First-principles data

At the r²SCAN+rVV10 level, CmSb3S6 (P21/m) shows a Sb–S nearest-neighbor distance of 2.45 Å and a dNN(Cm–S) of 2.83 Å.